## scandium aluminum indium nitride (ScAl2InN4) in Cm
PET-OMat-S (machine-learned potential) results
unit cell volume: 167.6 Å³
number of formula units Z: 2

## iron palladium rhodium germanide (FePdRhGe) in F-43m
SevenNet-0 (machine-learned potential) results
unit cell volume: 230.9 Å³
number of atoms in the cell: 16